Compound	Space group	System	Functional	Calculated band gap [eV]	measured
Li3Mn2O5	P-1	-	HSE06	2.74	-
ZnAs2	I4122	-	HSE06	1.07	ZnAs2 (P21/c): band gap = 0.92 eV
CsCuF5	C2/m	in the unit cell of CsAgF5	PBEsol	0.00	-
Ga3BAs4	P-4m2	-	PBEsol	0.47	-
K2Zn21Se22	Pm	-	HSE06	1.33	-
CoF2	Pa-3	uudd state	PBEsol	0.00	-
CaMg3Zn8	P3m1	-	r²SCAN	0.00	-
Nb3MoAs6	Cm	-	r²SCAN	0.00	-